Formula, Space group, Functional, Computed band-gap energy [eV]
C10H18N2O3, No. 4, DFT-HSE06, 6.45
C18H12CuN6S4, No. 2, DFT-HSE06, 1.94